Formula & Symmetry & Method & Result \\
\hline
monoclinic C₁₄H₁₀MnN₆Ni & No. 12 & r²SCAN+rVV10 & principal EFG component V_zz at the Mn site 1.28 ×10²¹ V/m²; (V_xx − V_yy)/V_zz at the Mn site 0.77; Mn quadrupolar coupling constant C_Q (absolute value) 10.2 MHz; highest NQR transition frequency for Mn 2.81 MHz; principal EFG component V_zz at the Ni site -3.72 ×10²¹ V/m²; (V_xx − V_yy)/V_zz at the Ni site 0.03 \\
rhombohedral CrSc₃Na₄Te₈ & No. 166 & r²SCAN+rVV10 & principal EFG component V_zz at the Sc site 0.48 ×10²¹ V/m²; (V_xx − V_yy)/V_zz at the Sc site 0.30; Sc quadrupolar coupling constant C_Q (absolute value) 2.57 MHz; highest NQR transition frequency for Sc 0.545 MHz; principal EFG component V_zz at the Cr site -0.40 ×10²¹ V/m²; (V_xx − V_yy)/V_zz at the Cr site 0.07 \\
rhombohedral HgNa₂Rb₂As₂ & No. 166 & r²SCAN+rVV10 & principal EFG component V_zz at the Rb site 0.98 ×10²¹ V/m²; (V_xx − V_yy)/V_zz at the Rb site 0.00; Rb quadrupolar coupling constant C_Q (absolute value) 3.16 MHz; highest NQR transition frequency for Rb 1.58 MHz; principal EFG component V_zz at the Na site 1.42 ×10²¹ V/m²; (V_xx − V_yy)/V_zz at the Na site 0.00 \\
orthorhombic ordered CuSe₀.₂₅S₀.₇₅ & No. 31 & r²SCAN & principal EFG component V_zz at the Se site -9.40 ×10²¹ V/m²; (V_xx − V_yy)/V_zz at the Se site 0.09 \\
tetragonal Ir₂Mg₉Sr & No. 141 & r²SCAN & principal EFG component V_zz at the Sr site -0.76 ×10²¹ V/m²; (V_xx − V_yy)/V_zz at the Sr site 0.00; Sr quadrupolar coupling constant C_Q (absolute value) 5.61 MHz; highest NQR transition frequency for Sr 0.936 MHz \\
rhombohedral Co₆Nb₃Ta₄ & No. 166 & r²SCAN & principal EFG component V_zz at the Co site 1.77 ×10²¹ V/m²; (V_xx − V_yy)/V_zz at the Co site 0.44; Co quadrupolar coupling constant C_Q (absolute value) 18.0 MHz; highest NQR transition frequency for Co 3.78 MHz \\
hexagonal Pd₂La₂GeP & No. 187 & r²SCAN & principal EFG component V_zz at the La site -3.19 ×10²¹ V/m²; (V_xx − V_yy)/V_zz at the La site 0.00; La quadrupolar coupling constant C_Q (absolute value) 15.9 MHz; highest NQR transition frequency for La 3.41 MHz; principal EFG component V_zz at the Ge site -3.09 ×10²¹ V/m²; (V_xx − V_yy)/V_zz at the Ge site 0.00 \\
orthorhombic ZnGdFrTe₃ & No. 63 & r²SCAN+rVV10 & principal EFG component V_zz at the Zn site -2.82 ×10²¹ V/m²; (V_xx − V_yy)/V_zz at the Zn site 0.44; Zn quadrupolar coupling constant C_Q (absolute value) 8.33 MHz; highest NQR transition frequency for Zn 2.41 MHz \\
Na4NiRuO6 & C2 & r²SCAN+U & principal EFG component V_zz at the Ni site -3.69 ×10²¹ V/m²; (V_xx − V_yy)/V_zz at the Ni site 0.10; Ni quadrupolar coupling constant C_Q (absolute value) 14.5 MHz; highest NQR transition frequency for Ni 7.24 MHz; principal EFG component V_zz at the Ru site 3.50 ×10²¹ V/m²; (V_xx − V_yy)/V_zz at the Ru site 0.73 \\
Fr2PbCl4 & I4/mmm & r²SCAN+rVV10 & principal EFG component V_zz at the Fr site -6.57 ×10²¹ V/m²; (V_xx − V_yy)/V_zz at the Fr site 0.00; principal EFG component V_zz at the Pb site -4.31 ×10²¹ V/m²; (V_xx − V_yy)/V_zz at the Pb site 0.00 \\
orthorhombic PdNbTe₅ & No. 62 & r²SCAN+rVV10 & principal EFG component V_zz at the Pd site -1.90 ×10²¹ V/m²; (V_xx − V_yy)/V_zz at the Pd site 0.38; Pd quadrupolar coupling constant C_Q (absolute value) 30.3 MHz; highest NQR transition frequency for Pd 8.84 MHz; principal EFG component V_zz at the Nb site -4.72 ×10²¹ V/m²; (V_xx − V_yy)/V_zz at the Nb site 0.19 \\
Bi3SnSe6 & P21/m & r²SCAN+rVV10 & principal EFG component V_zz at the Sn site 2.27 ×10²¹ V/m²; (V_xx − V_yy)/V_zz at the Sn site 0.48 \\